Calculated properties

Formula, Symmetry, Functional, Result
Pd3Ag2Sn, "P2/m, #10", HSE06, cell volume 99.95 Å³; number of atoms in the cell 6; volume per atom 16.66 Å³
InGa3SbAs3, "Pm, #6", HISS, cell volume 201.3 Å³; number of formula units Z 1; volume per atom 25.16 Å³
Co2B, "I4/mcm, #140", MACE-MPA-0 (machine-learned potential), cell volume 103.5 Å³; number of formula units Z 4; volume per atom 8.627 Å³
Y4ScSb5, "I4/m, #87", r2SCAN+rVV10, cell volume 574.2 Å³; number of formula units Z 2
CdS, R3m, PET-OMat-S (machine-learned potential), cell volume (hexagonal axes) 785.1 Å³; number of atoms in the cell 30
Pd5In, "Cmmm, #65", PBEsol, cell volume (Z = 2) 182.8 Å³
Au3CuIn4, "P2/m, #10", PBEsol, cell volume 168.0 Å³; number of atoms in the cell 8; volume per atom 21.01 Å³
KEuCu2F8, "I422, #97", r2SCAN+U, cell volume (Z = 2) 333.6 Å³
In5AlSb6, "Pm, #6", BEEF-vdW, cell volume 433.4 Å³; number of formula units Z 1
CuTi2MoO6, "P-1, #2", r2SCAN+U, cell volume (20 atoms) 229.8 Å³; volume per atom 11.49 Å³
hexagonal BaZrSe3, "P63/mmc, #194", MACE-MPA-0 (machine-learned potential), cell volume 295.5 Å³; number of atoms in the cell 10; volume per atom 29.55 Å³
BaIn2Te4, "I422, #97", r2SCAN+rVV10, cell volume 523.0 Å³; number of formula units Z 2